CrO2F2 [No. 14]; r2SCAN+rVV10; highest phonon frequency 1113 cm-1; highest longitudinal phonon frequency at gamma 1113 cm-1; mean phonon frequency 399 cm-1; Debye temperature of the mean phonon frequency 765 K; widest phonon gap 335 cm-1; zero point energy 74.2 meV/atom
YFe2GeP [I4mm], neutral Fe-on-P antisite, 25-atom cell; LDA+SOC; density of states within about 0.4 eV of the Fermi level 0.908 states/eV per atom; net spin moment of the cell 3.83 μB; largest spin moment on one atom 1.576 μB; largest orbital moment on one atom, in size 0.036 μB
4H-ZnSe; r2SCAN (remark: signs depend on the cell's orientation); piezoelectric strain coefficient (d15) -0.9 pC/N; piezoelectric strain coefficient (d31) -0.3 pC/N; piezoelectric strain coefficient (d33) 0.3 pC/N
Rb2VSe5 [No. 5]; r2SCAN+rVV10; mean electron effective mass 0.39 electron masses